Task: estimate the r²SCAN result for Mo2Cu3Ni3 (space group P-6m2).
Answer: unit cell volume (8 atoms) 97.11 Å³ and volume per atom 12.14 Å³

Task: estimate the GGA-PBEsol result for Cu2MgSnS2Se2 (space group C2).
Answer: conventional cell volume (Z = 2) 349.5 Å³